Computed values

Calculations on HfTaC2 [P4/mmm] with DFT (r2SCAN) yield an ε_2 at 3 eV excluding the intraband (Drude) term of 8.3 and an ε_2 at 5 eV excluding the intraband (Drude) term of 11.
With r²SCAN+rVV10, we obtain for Ag2Mg3I8 [C2/m] a cell volume per atom of 33.8 A^3/atom.
Calculations on Mg4IrPdIn2 [P-6m2] with DFT (r2SCAN) yield a formation enthalpy of -0.42 eV/atom.
With DFT (r2SCAN), we obtain for AgBiO3 [C2/m] a distance between the nearest bismuth and oxygen atoms of 2.12 Å and a distance between the nearest silver and oxygen atoms of 2.28 Å.
Calculations on amorphous indium-arsenic-tellurium-selenium (16 at.% In, 7 at.% As, 22 at.% Te and 55 at.% Se) with r²SCAN+rVV10 (remark: a learned potential made the glass; its conductivities tend to be high) yield a Cahill-Pohl lower limit to the thermal conductivity at 300 K of 0.27 W/(m·K), a high-T Cahill-Watson-Pohl minimum thermal conductivity of 0.28 W/(m·K), a v_L of 2.34 km/s and a transverse sound speed c_T of 1.26 km/s.
Calculations on Ni2RhSb6 [P-31m] with DFT (r2SCAN) yield a bulk elastic modulus of 103 GPa.
With DFT (r2SCAN), we obtain for amorphous Sn-In-Hf-O (cation ratio Sn:In:Hf = 63:26:11) (remark: a learned potential made the glass) a static relative permittivity of 15.2.
With r²SCAN+rVV10, we obtain for C12H6N4 [P-1] a shear modulus of elasticity of 7.2 GPa, a tensile modulus of 18.9 GPa, a ν of 0.31, a ρ_calc of 1.51 g/cm^3, a K of 11.1 GPa and a universal anisotropy of 12.
Calculations on CoMoN3 [R-3] with r²SCAN+rVV10 yield a total magnetic moment per atom of 0.00 μ_B/atom.
Calculations on Y2MnC2 [C2/m] with DFT (r2SCAN) yield a main component V_zz of the EFG tensor at Mn of -11.3 ×10²¹ V/m², an electric field gradient asymmetry η at the manganese nucleus of 0.35, an unsigned quadrupole coupling constant (QCC) of Mn of 90.2 MHz and a highest-frequency Mn NQR line of 26.4 MHz.
Calculations on Sc3MgGa2 [P4/mmm] with DFT (r2SCAN) yield a lowest optical-branch frequency at the BZ center (negative for an imaginary mode) of 105.5 1/cm.
Calculations on In2GaBNP3 [P1] (biaxially strained by +2% in the (010) plane) with hybrid DFT (HSE06) yield an a-axis lattice constant of 5.379 Å, a b lattice parameter of 5.230 Å, a length of lattice vector c of 6.246 Å, a ρ_calc of 4.840 g/cm^3, an average nearest-neighbor distance of 1.978 Å and a shortest In–X distance (X in the first shell) of 2.238 Å.